Calculations on CaBe2P2 (P-3m1) with r²SCAN's harmonic phonons yield a band-gap ZPR (fixed lattice, r2SCAN phonons) of -92 meV and a ΔEg(300 K) at fixed lattice parameters with r2SCAN phonons of -115 meV.